{"compound": "Ru3RhAl4", "space_group": "#229", "method": "PBE", "cell volume V (16 atoms) [Å³]": 216.3, "volume per atom [Å³]": 13.52}
{"compound": "wülfingite (Zn(OH)2)", "method": "r²SCAN+rVV10", "conventional cell volume (Z = 4) [Å³]": 205.6}
{"compound": "Cs2RbCo2F7", "space_group": "#44", "method": "r²SCAN+U", "unit-cell volume (24 atoms) [Å³]": 403.0, "volume per atom [Å³]": 16.79}
{"compound": "Cd3ZnO4", "space_group": "Cmmm", "method": "MACE-MPA-0 (machine-learned potential)", "unit cell volume [Å³]": 204.7, "number of formula units Z": 2, "volume per atom [Å³]": 12.79}
{"compound": "Ga7N3As3P", "space_group": "#160", "method": "PBE", "cell volume V (hexagonal axes) [Å³]": 754.8, "number of atoms in the cell": 42, "volume per atom [Å³]": 17.97}
{"compound": "Al3Ga4N4P3", "space_group": "#44", "method": "PBEsol", "conventional cell volume (28 atoms) [Å³]": 407.9}
{"compound": "TiTaNb2", "space_group": "#216", "method": "PBEsol", "cell volume [Å³]": 275.4, "number of formula units Z": 4, "volume per atom [Å³]": 17.21}
{"compound": "ordered NaHf1.5Zr0.5N3", "space_group": "#8", "method": "MACE-MPA-0 (machine-learned potential)", "unit-cell volume (24 atoms) [Å³]": 308.5}
{"compound": "Cs2Cd2AsBi", "space_group": "#99", "method": "revTPSS", "cell volume V (6 atoms) [Å³]": 210.4, "volume per atom [Å³]": 35.07}
{"compound": "pyrite-type CuS2", "method": "r²SCAN", "unit-cell volume [Å³]": 193.6, "number of formula units Z": 4, "volume per atom [Å³]": 16.13}
{"compound": "BaZnIn3", "space_group": "#119", "method": "MACE-MPA-0 (machine-learned potential)", "unit-cell volume [Å³]": 287.8, "number of formula units Z": 2}
{"compound": "Fe3Zn", "space_group": "#225", "method": "r²SCAN", "unit cell volume (Z = 4) [Å³]": 194.4, "volume per atom [Å³]": 12.15}
{"compound": "NiCoScF7", "space_group": "#33", "method": "r²SCAN+U+rVV10", "volume of the unit cell (Z = 4) [Å³]": 439.6}
{"compound": "ScCl2Br", "space_group": "#12", "method": "HSE06+D3", "unit cell volume (16 atoms) [Å³]": 458.4, "volume per atom [Å³]": 28.65}
{"compound": "Hf3Ti2N5", "space_group": "#139", "method": "PET-OMAD-S (machine-learned potential)", "volume of the conventional unit cell [Å³]": 213.0, "number of formula units Z": 2}
{"compound": "Pd2MnO4", "space_group": "I41/amd", "method": "PBE+U", "volume of the conventional unit cell [Å³]": 349.4, "number of formula units Z": 4, "volume per atom [Å³]": 12.48}
{"compound": "CdI2-type CoI2", "method": "LDA", "unit cell volume [Å³]": 74.01, "number of formula units Z": 1}
{"compound": "Ag2InGaSSe3", "space_group": "#1", "method": "r²SCAN", "cell volume [Å³]": 203.9, "number of formula units Z": 1}
{"compound": "InAl3O6", "space_group": "R3", "method": "MACE-MPA-0 (machine-learned potential)", "unit-cell volume (hexagonal axes) [Å³]": 291.0, "number of atoms in the cell": 30}
{"compound": "D03 Fe3Co", "space_group": "#225", "method": "r²SCAN", "cell volume (Z = 4) [Å³]": 182.9}
{"compound": "ordered Ba0.25Sr0.75O2", "space_group": "#25", "method": "PBEsol", "volume of the unit cell (12 atoms) [Å³]": 216.2, "volume per atom [Å³]": 18.02}
{"compound": "NbW4", "space_group": "I4/mmm", "method": "MACE-MPA-0 (machine-learned potential)", "cell volume (10 atoms) [Å³]": 164.4, "volume per atom [Å³]": 16.44}
{"compound": "IrNbO2Cl4", "space_group": "#8", "method": "r²SCAN+rVV10", "cell volume V (Z = 2) [Å³]": 305.1, "volume per atom [Å³]": 19.07}
{"compound": "CaCuAl2", "space_group": "#166", "method": "r²SCAN", "cell volume V (hexagonal axes, 36 atoms) [Å³]": 664.9, "volume per atom [Å³]": 18.47}